First-principles data

We ran r2SCAN meta-GGA on BiInZr₆ [Amm2] and found that its Zr 4d partial density of states at the Fermi level per eV per Zr atom is 0.77, its In 5s partial density of states at the Fermi level per eV per In atom is 0.018, its In 5p partial density of states at the Fermi level per eV per In atom is 0.34, its Bi 6s partial density of states at the Fermi level per eV per Bi atom is 0.015 and its Bi 6p partial density of states at the Fermi level per eV per Bi atom is 0.086. When SnInRh₂ [I4/mmm] is calculated with r2SCAN meta-GGA, the Rh 4d partial density of states at the Fermi level per eV per Rh atom is 0.53, the In 5s partial density of states at the Fermi level per eV per In atom is 0.080, the In 5p partial density of states at the Fermi level per eV per In atom is 0.18, the Sn 5s partial density of states at the Fermi level per eV per Sn atom is 0.11 and the Sn 5p partial density of states at the Fermi level per eV per Sn atom is 0.21. We ran r2SCAN meta-GGA on InMn₂Hf₃ [P4/mmm] and found that its Hf 5d partial density of states at the Fermi level per eV per Hf atom is 0.28, its Mn 3d partial density of states at the Fermi level per eV per Mn atom is 0.34, its In 5s partial density of states at the Fermi level per eV per In atom is 0.008 and its In 5p partial density of states at the Fermi level per eV per In atom is 0.21. We ran r2SCAN meta-GGA on Mo₄W₃Ta₄ [C2/m] and found that its Ta 5d partial density of states at the Fermi level per eV per Ta atom is 0.42, its W 5d partial density of states at the Fermi level per eV per W atom is 0.30 and its Mo 4d partial density of states at the Fermi level per eV per Mo atom is 0.31. We ran r2SCAN meta-GGA on Ta5Mn24 [I-43m] and found that its Ta 5d partial density of states at the Fermi level per eV per Ta atom is 0.73 and its Mn 3d partial density of states at the Fermi level per eV per Mn atom is 0.57. When Pd₂Ca₃Sr [C2/m] is calculated with r2SCAN+rVV10, the Sr 4d partial density of states at the Fermi level per eV per Sr atom is 0.49, the Ca 3d partial density of states at the Fermi level per eV per Ca atom is 0.37 and the Pd 4d partial density of states at the Fermi level per eV per Pd atom is 0.077. When Au8GeSb2 [C2/m] is calculated with r2SCAN meta-GGA, the Au 5d partial density of states at the Fermi level per eV per Au atom is 0.086, the Ge 4s partial density of states at the Fermi level per eV per Ge atom is 0.087, the Ge 4p partial density of states at the Fermi level per eV per Ge atom is 0.41, the Sb 5s partial density of states at the Fermi level per eV per Sb atom is 0.037 and the Sb 5p partial density of states at the Fermi level per eV per Sb atom is 0.44. When HfZrRu [I4mm] is calculated with r2SCAN meta-GGA, the Hf 5d partial density of states at the Fermi level per eV per Hf atom is 0.80, the Zr 4d partial density of states at the Fermi level per eV per Zr atom is 0.87 and the Ru 4d partial density of states at the Fermi level per eV per Ru atom is 0.58. We ran r2SCAN meta-GGA on Ga₄Ir₅Sr₂ [Fmmm] and found that its Sr 4d partial density of states at the Fermi level per eV per Sr atom is 0.23, its Ir 5d partial density of states at the Fermi level per eV per Ir atom is 0.73, its Ga 4s partial density of states at the Fermi level per eV per Ga atom is 0.045 and its Ga 4p partial density of states at the Fermi level per eV per Ga atom is 0.39. When Cu₄Ba₃Si₄ [C2/m] is calculated with r2SCAN meta-GGA, the Ba 5d partial density of states at the Fermi level per eV per Ba atom is 0.57, the Cu 3d partial density of states at the Fermi level per eV per Cu atom is 0.16 and the Si 3p partial density of states at the Fermi level per eV per Si atom is 0.77. When PdIr₂Rh₃ [P4/mmm] is calculated with r2SCAN meta-GGA, the Rh 4d partial density of states at the Fermi level per eV per Rh atom is 1.24, the Ir 5d partial density of states at the Fermi level per eV per Ir atom is 1.12 and the Pd 4d partial density of states at the Fermi level per eV per Pd atom is 1.07. We ran r2SCAN meta-GGA on Ti3RuPd2 [P4/mmm] and found that its Ti 3d partial density of states at the Fermi level per eV per Ti atom is 0.84, its Ru 4d partial density of states at the Fermi level per eV per Ru atom is 0.16 and its Pd 4d partial density of states at the Fermi level per eV per Pd atom is 0.24.